Computed values

With r2SCAN+rVV10 with HSE06 band edges, we obtain for rhombohedral GaF3(10-14) on top of cubic NaCl(110) a valence-band edge of GaF3 above that of NaCl of -3.52 eV and a conduction-band edge of GaF3 above that of NaCl of -2.44 eV.
With r2SCAN+rVV10 with HSE06 band edges, we obtain for trigonal SnS2(0001) on top of tetragonal PbF4(001) a valence-band edge of SnS2 above that of PbF4 of 3.16 eV and a conduction-band edge of SnS2 above that of PbF4 of 1.69 eV.
With r2SCAN+rVV10 with dielectric-dependent hybrid r2SCAN band edges, we obtain for tetragonal CuInSe2(110) on top of tetragonal CdSnP2(110) (remark: not checked against measurements) a valence-band edge of CuInSe2 above that of CdSnP2 of 0.13 eV and a conduction-band edge of CuInSe2 above that of CdSnP2 of -0.38 eV.
Calculations on trigonal GaAsO4(0001) on top of trigonal Pr2O3(0001) with r2SCAN+rVV10 with HSE06 band edges (remark: 4f levels left out) yield a valence-band edge of GaAsO4 above that of Pr2O3 of -1.91 eV and a conduction-band edge of GaAsO4 above that of Pr2O3 of -1.80 eV.
With r2SCAN+rVV10 with HSE06 band edges, we obtain for InSe(0001) (P-6m2) on top of tetragonal Rb2HgO2(001) a valence-band edge of InSe above that of Rb2HgO2 of -0.60 eV and a conduction-band edge of InSe above that of Rb2HgO2 of -2.89 eV.
Calculations on trigonal CaCd2As2(10-11) on top of tetragonal AuI(001) with r2SCAN+rVV10 with HSE06 band edges yield a valence-band edge of CaCd2As2 above that of AuI of 1.25 eV and a conduction-band edge of CaCd2As2 above that of AuI of 0.05 eV.
Calculations on orthorhombic AlInN2(010) [wurtzite (10-10)] on top of hexagonal InN(11-20), lattice match 2 with r2SCAN+rVV10 with HSE06 band edges yield a valence-band edge of AlInN2 above that of InN of -0.463 eV and a conduction-band edge of AlInN2 above that of InN of 1.37 eV.
With r2SCAN+rVV10 with HSE06 band edges, we obtain for tetragonal Cu2S(101) on top of cubic SrTiO3(100) a valence-band edge of Cu2S above that of SrTiO3 of 1.00 eV and a conduction-band edge of Cu2S above that of SrTiO3 of -1.02 eV.
With r2SCAN+rVV10 with HSE06 band edges, we obtain for cubic ZnTe(110) on top of cubic Cs2SnCl6(110) a valence-band edge of ZnTe above that of Cs2SnCl6 of 2.82 eV and a conduction-band edge of ZnTe above that of Cs2SnCl6 of 0.934 eV.
With r2SCAN+rVV10 with HSE06 band edges, we obtain for cubic NaF(100) on top of tetragonal PdS(001) a valence-band edge of NaF above that of PdS of -3.30 eV and a conduction-band edge of NaF above that of PdS of 4.65 eV.
Calculations on cubic NaF(100) on top of orthorhombic AlO2H(100) with r2SCAN+rVV10 with HSE06 band edges yield a valence-band edge of NaF above that of AlO2H of -1.53 eV and a conduction-band edge of NaF above that of AlO2H of -0.544 eV.
Calculations on cubic BeS(110) on top of cubic KBr(100) with r2SCAN+rVV10 with HSE06 band edges yield a valence-band edge of BeS above that of KBr of 0.752 eV and a conduction-band edge of BeS above that of KBr of -0.685 eV.